Calculated properties

MgBe2(PO4)2 [#146] by DFT (r2SCAN) -> unit-cell volume (hexagonal axes) 1257 Å³, number of formula units Z 9, volume per atom 10.74 Å³
RbBiS2 [#194] by DFT (r2SCAN) -> unit-cell volume 232.6 Å³, number of formula units Z 2
La2Pd4Zn3Ge3 [P6/mmm] by PET-OMat-S (machine-learned potential) -> unit-cell volume (Z = 1) 226.7 Å³
HfZrCl8 [#3] by PET-MAD-S 1.6+D3(BJ) (machine-learned potential) -> unit-cell volume 272.7 Å³, number of formula units Z 1
Zr3Te2 [#139] by rVV10 -> unit-cell volume 263.6 Å³, number of atoms in the cell 10
Y4Ni3ZrO14 [R-3m] by r2SCAN+U -> unit-cell volume (hexagonal axes, 66 atoms) 746.5 Å³, volume per atom 11.31 Å³
PtNi2RuAl2 [P4mm] by DFT-PBE -> unit-cell volume (Z = 1) 77.81 Å³, volume per atom 12.97 Å³
RbO3 [I4/mcm] by DFT-PBE -> unit-cell volume 639.6 Å³, number of formula units Z 8
2H-LiNbS2 by DFT (r2SCAN) -> unit-cell volume 126.9 Å³, number of atoms in the cell 8
Ru3Ni2Cu [#99] by PET-OMAD-S (machine-learned potential) -> unit-cell volume 73.07 Å³, number of formula units Z 1, volume per atom 12.18 Å³
HfV2MoN2 [Imm2] by DFT (r2SCAN) -> unit-cell volume 142.9 Å³, number of formula units Z 2
SrCuBiS3 [#11] by DFT-PBEsol -> unit-cell volume (Z = 2) 276.2 Å³, volume per atom 23.01 Å³
TaNi5 [#65] by EAM (force field) -> unit-cell volume 138.8 Å³, number of atoms in the cell 12
IrCuMg4 [#123] by vdW-DF-cx -> unit-cell volume 123.1 Å³, number of formula units Z 1
L12 MnPt3 [Pm-3m] by AM05 -> unit-cell volume (4 atoms) 57.62 Å³
EuIr2P [#166] by DFT (r2SCAN) -> unit-cell volume (hexagonal axes, 36 atoms) 613.8 Å³
Cu2ThO4 [#88] by DFT (r2SCAN) -> unit-cell volume 333.2 Å³, number of formula units Z 4
ZrTi4N5 [#71] by DFT-PBEsol -> unit-cell volume (20 atoms) 197.2 Å³, volume per atom 9.859 Å³
Rb2Cu2ThSe4 [#12] by DFT (r2SCAN) -> unit-cell volume 490.7 Å³, number of formula units Z 2
IrSb [#194] by DFT (r2SCAN) -> unit-cell volume (4 atoms) 78.24 Å³
Ca2ScRuO6 [#225] by hybrid DFT (HSE06) (remark: not the ground state) -> unit-cell volume (Z = 4) 487.6 Å³
InBPAs [R3m] by DFT (LDA) -> unit-cell volume (hexagonal axes, 12 atoms) 227.5 Å³
Rb8Ta6O19 [#87] by DFT (r2SCAN) -> unit-cell volume (Z = 2) 1281 Å³, volume per atom 19.41 Å³
RuAl2 [#139] by DFT-PBEsol -> unit-cell volume (6 atoms) 82.07 Å³, volume per atom 13.68 Å³